| Crystal | Symmetry | Method | net magnetization [Bohr magnetons per atom] |
|---|---|---|---|
| V3W2C3 | I4/mmm | PBEsol | 0.00 |